Simulation summary

Ag$_{2}$HgAuCl$_{6}$ (P1, triclinic) by r2SCAN+rVV10 => DOS effective mass m$_{d}$* of the conduction band 10 mₑ, N$_{C}$ (300 K) 8e+20 cm⁻³, E(next same-spin CB) − E(lowest CB) 0.73 eV, m$_{h}$* 10 mₑ, density of states effective mass of holes 13 mₑ, effective density of states in the valence band at 300 K 1.2e+21 cm⁻³
Sm$_{3}$ONSe$_{2}$ (C2/m, monoclinic) by DFT (r2SCAN) => DOS effective mass m$_{d}$* of the conduction band 1.7 mₑ, N$_{C}$ (300 K) 5.4e+19 cm⁻³, ΔE to next CB 0.11 eV, m$_{h}$* 1.5 mₑ, density of states effective mass of holes 2.6 mₑ, effective density of states in the valence band at 300 K 1e+20 cm⁻³
Rb$_{3}$TbAc$_{2}$Se$_{6}$ (C2/m, monoclinic) by r2SCAN+rVV10 => DOS effective mass m$_{d}$* of the conduction band 1.1 mₑ, N$_{C}$ (300 K) 3.1e+19 cm⁻³, ΔE to next CB 0.31 eV, m$_{h}$* 1.2 mₑ, density of states effective mass of holes 2.0 mₑ, effective density of states in the valence band at 300 K 7.2e+19 cm⁻³
NaAg$_{2}$PS$_{4}$ (I$\bar{4}$2m, tetragonal) by DFT (r2SCAN) => DOS effective mass m$_{d}$* of the conduction band 0.28 mₑ, N$_{C}$ (300 K) 3.7e+18 cm⁻³, ΔE to next CB 0.94 eV, m$_{h}$* 0.88 mₑ, density of states effective mass of holes 1.4 mₑ, effective density of states in the valence band at 300 K 4.4e+19 cm⁻³
Fe$_{2}$TiV$_{3}$(PO$_{4}$)$_{6}$ (P1, triclinic) by r2SCAN+U => DOS effective mass m$_{d}$* of the conduction band 12 mₑ, N$_{C}$ (300 K) 1.1e+21 cm⁻³, E(next same-spin CB) − E(lowest CB) 0.06 eV, exchange splitting between the conduction band minima of the two spin channels 1.01 eV, m$_{h}$* 6.0 mₑ, density of states effective mass of holes 4.2 mₑ
Cs$_{2}$SnOS$_{2}$ (C2/m, monoclinic) by r2SCAN+rVV10 => DOS effective mass m$_{d}$* of the conduction band 0.47 mₑ, N$_{C}$ (300 K) 8e+18 cm⁻³, ΔE to next CB 1.25 eV, m$_{h}$* 2.5 mₑ, density of states effective mass of holes 4.8 mₑ, effective density of states in the valence band at 300 K 2.7e+20 cm⁻³
MnV2TeO7 (P-1) by r2SCAN+U => DOS effective mass m$_{d}$* of the conduction band 9.9 mₑ, N$_{C}$ (300 K) 7.8e+20 cm⁻³, E(next same-spin CB) − E(lowest CB) 0.13 eV, exchange splitting between the conduction band minima of the two spin channels 0.87 eV, m$_{h}$* 7.0 mₑ, density of states effective mass of holes 4.8 mₑ